Computed values

SrCu2Ga2Al in Cmcm was studied in r²SCAN, where its spectral reflectance R(λ) at 450 nm equals 62 %, its spectral reflectance R(λ) at 550 nm equals 59 %, its spectral reflectance R(λ) at 633 nm equals 59 % and its spectral reflectance R(λ) at 650 nm equals 59 %. Within r²SCAN, LaRh2B in P6222, No. 180 is found to have a 5d orbital population per La atom (occupied states) of 2.0, a La 5d-band center vs. EF (occupied states) of -2.70 eV, a 4f orbital population per La atom (occupied states) of 0.2, a La 4f-band center vs. EF (occupied states) of -1.90 eV, a 4d orbital population per Rh atom (occupied states) of 8.3 and a Rh 4d-band center vs. EF (occupied states) of -2.42 eV. Within r²SCAN, Ti5Ta4N7 in R-3m is found to have a formation energy from the elements of -1.6 eV/atom. Within r²SCAN, CoNi3Ge2 in P-1, No. 2 is found to have a Co-3d N(EF) per eV per Co atom of 0.70, a Ni-3d N(EF) per eV per Ni atom of 0.35, a Ge-4s N(EF) per eV per Ge atom of 0.041 and a Ge-4p N(EF) per eV per Ge atom of 0.15. Within r²SCAN, Y4Ru2CuZn in R-3m is found to have an average volume per atom of 20 Å^3/atom. Within r²SCAN+rVV10, AuAmBr6 in C2/m, No. 12 is found to have an electron density-of-states effective mass of 6.5 m0, an effective conduction band density of states (300 K) of 4.1e+20 per cm³, a splitting between the lowest CB and the next like-spin CB of 0.03 eV, an effective mass of a hole (m*h) of 14 m0, a density of states effective mass of holes of 7.6 m0 and a NV (300 K) of 5.3e+20 per cm³. Within r²SCAN+rVV10 shifted to the HSE06 gap, CsRbSnI4 in I4mm is found to have an ordinary index no at 589 nm (E ⊥ c) of 2.56 and a refractive index along the c axis at 589 nm of 2.21. CaMgSn in Pnma, No. 62 was studied in HSE06 + spin-orbit coupling, where its undoped a-axis Seebeck coefficient at 300 K equals 36 μV/K, its undoped a-axis Seebeck coefficient at 600 K equals 41 μV/K, its undoped a-axis Seebeck coefficient at 900 K equals 35 μV/K, its intrinsic Seebeck coefficient along the b axis at 300 K equals -80 μV/K, its intrinsic Seebeck coefficient along the b axis at 600 K equals -100 μV/K and its intrinsic Seebeck coefficient along the b axis at 900 K equals -101 μV/K.